Simulation summary

r2SCAN gives Ba2Pd12In5 [R-3m] a volume of the conventional unit cell (hexagonal axes, Z = 3) of 1107 Å³.
revPBE+D3 gives VAu2 [Cmcm] a unit-cell volume (12 atoms) of 188.3 Å³.
r2SCAN predicts that Ti5WIr4 [P4/mmm] has a conventional cell volume (Z = 1) of 150.7 Å³.
r2SCAN+rVV10 gives SrLaBi [I4/mmm] a conventional cell volume of 433.1 Å³ and a number of formula units Z of 4.
r2SCAN gives CsTaCl3 [P6_3/mmc] (remark: doubtful: the cells may be in different spin or electronic states, so their differences needn't come from the stated change) a cell volume V (Z = 2) of 276.9 Å³.
r2SCAN gives ScNb4GaSi2 [C2/m] a conventional cell volume of 539.2 Å³ and a number of atoms in the cell of 32.
r2SCAN predicts that Nb2Ru5Al [Pmmm] has a volume of the conventional unit cell of 117.4 Å³ and a number of atoms in the cell of 8.
r2SCAN predicts that Cu2Co8Ni [C2/m] has a unit cell volume of 239.9 Å³, a number of atoms in the cell of 22 and a volume per atom of 10.90 Å³.
r2SCAN gives Cd2Zn3Se2Te3 [Cm] a cell volume V of 573.8 Å³, a number of atoms in the cell of 20 and a volume per atom of 28.69 Å³.
PBEsol gives LiRu2B2 [P4/mbm] a unit cell volume of 94.58 Å³ and a number of atoms in the cell of 10.
r2SCAN gives Mg2PtGa6 [C2/m] a unit cell volume (18 atoms) of 314.5 Å³.
PET-MAD-S 1.6 (machine-learned potential) predicts that Hf2Ti2Cu3 [P3m1] has a conventional cell volume of 110.7 Å³, a number of atoms in the cell of 7 and a volume per atom of 15.81 Å³.